rock-salt calcium oxide in Fm-3m, N_O defect, at the defect's most favorable μ limit by r2SCAN with HSE06 band edges -> formation energy with Fermi level at valence band top (charge 0) 1.18 eV, formation energy with Fermi level at valence band top (charge -1) 3.63 eV
monoclinic ordered K1.5Na0.5PtO3 in C2/m by r²SCAN -> electron density of states mass 6.0 m_e, effective density of conduction states at 300 K 3.6e+20 per cm³, distance to the next conduction band 0.20 eV, hole mass 1.9 m_e, hole density of states mass 3.7 m_e, effective density of valence states at 300 K 1.8e+20 per cm³
La2SeS2 in P-3m1 by r2SCAN+rVV10 (remark: without LO-TO splitting) -> highest zone-center phonon frequency 264 cm-1
GaB2N2P in I-4m2, -1.2% biaxial strain in the (001) plane by GGA-PBEsol -> lowest optical phonon at the zone centre (negative if imaginary) 221.9 cm⁻¹, mean lattice thermal conductivity at 300 K 67.95 W/(m K), lattice thermal conductivity across the c axis at 300 K 80.71 W/(m K), mean lattice thermal conductivity at 300 K with a single isotope of each element 72.88 W/(m K)
Sr2AlNbO6 in Fm-3m by M08-HX -> computed band gap 7.7 eV
tetragonal BaPm2PdO5 (barium promethium palladium oxide) in P4/mbm by r2SCAN shifted to the HSE06 gap (remark: 4f levels left out) -> onset of direct absorption at 1 per μm 4.15 eV, computed onset above band gap 0.09 eV, onset of direct absorption at 10 per μm 4.28 eV, direct absorption at 589 nm 0.00 per μm, efficiency of an ideal solar cell 0.5 μm thick by direct absorption 0.0 %
non-crystalline As23Se77 by r2SCAN+rVV10 (remark: a learned potential made the glass) -> density 4.33 g/cm³
rhombohedral lithium molybdate (Li2MoO4) in R-3 by B3LYP -> electronic permittivity 2.67
rhombohedral YInS3 (yttrium indium sulfide) in R-3 by HSE -> computed least direct gap 2.94 eV, computed band gap with spin-orbit coupling 2.80 eV
tetragonal HfTi2Zn3 intermetallic in P4/mmm by r²SCAN -> computed band gap with spin-orbit coupling 0.00 eV
cinnabar (HgS) in P3221, Ni on Hg's site, in the growth that favours it most by r2SCAN+rVV10 with HSE06 band edges -> formation energy with Fermi level in mid gap 0.92 eV
orthorhombic silicon diselenide, Va_Se defect, at the defect's most favorable μ limit by r2SCAN+rVV10 with HSE06 band edges -> formation energy with Fermi level at valence band top (charge 0) 1.37 eV, formation energy with Fermi level at valence band top (charge -1) 4.01 eV, formation energy with Fermi level at valence band top (charge -2) 7.22 eV
tetragonal La2Ni2Ga intermetallic in P4/mbm by r²SCAN -> interband ε2 (3 eV) 13, interband ε2 (5 eV) 7.7
Fe2Rh4ZnAl in P4/mmm by r²SCAN -> unscreened plasma energy of free electrons 4.19 eV, lowest plasmon 16.89 eV, sunlight absorbed by an opaque piece 43 %, daylight through a 10 nm film 14 %, width of hyperbolic range 0.00 eV, mean interband ε2 from 800 to 2500 nm 18
InSb2Se3 in P-3m1 by r2SCAN+rVV10 -> volume 28 Å³/atom
monoclinic LuYO3 (lutetium yttrium oxide) in C2 by r²SCAN -> distance to the next valence band 0.00 eV
monoclinic MnRuIr3 intermetallic in C2/m by r²SCAN -> field gradient Vzz (Mn) -1.22 ×10²¹ V/m², field gradient's asymmetry (Mn) 0.97, quadrupole coupling size (Mn) 9.75 MHz, highest NQR line (Mn) 2.59 MHz, field gradient Vzz (Ru) -1.50 ×10²¹ V/m², field gradient's asymmetry (Ru) 0.36
monoclinic IrAsP in P2_1/c by r2SCAN shifted to the HSE06 gap -> refractive index at 589 nm (along b) 4.39, refractive index at 589 nm (at 21° from c) 4.68, refractive index at 589 nm (at 44° from a) 4.98
monoclinic ordered Sn0.2Ge0.8O in C2/m by SevenNet-l3i5 (machine-learned potential) (remark: doubtful: it relaxed to a cell whose proportions differ from the given one's by over 8%) -> shear modulus (Hill average) 19.01 GPa, Young's modulus (Hill average) 48.93 GPa, Poisson's ratio (Hill average) 0.287, longitudinal speed of sound in a polycrystal 3.261 km/s, transverse speed of sound in a polycrystal 1.783 km/s, elastic Debye temperature 248.1 K
Na5AuAs2 in R-3m by B1WC -> computed band gap 1.1 eV
orthorhombic Sr2MnAs2 (strontium manganese arsenide) in Ibam by r2SCAN+rVV10 -> vibrational free energy (50 K) 24 meV/atom, vibrational free energy (100 K) 19 meV/atom, vibrational free energy (200 K) -4 meV/atom, vibrational free energy (298 K) -39 meV/atom, vibrational free energy (600 K) -189 meV/atom, vibrational free energy (1000 K) -448 meV/atom
orthorhombic HfAgB (hafnium silver boride) in Cmcm by r²SCAN -> mean interband ε2 from 800 to 2500 nm 18
tetragonal Ti4Co4Si7 (titanium cobalt silicide) in I4/mmm by r2SCAN+DMFT at 600 K with a fixed double counting, paramagnetic -> paramagnet's gap by DMFT 0.0 eV, mass enhancement by DMFT 1.18, electronic heat capacity coefficient γ by DMFT, per formula unit 16.8 mJ/(mol K²), largest instantaneous local moment along one axis by DMFT 1.61 μB, paramagnet's largest lasting local moment along one axis by DMFT 0.10 μB
tetragonal Nb4MoSi3 (niobium molybdenum silicide) in I4/mcm by r²SCAN -> mean Bader charge (Nb) 0.83 e, mean Bader charge (Mo) 0.10 e, mean Bader charge (Si) -1.14 e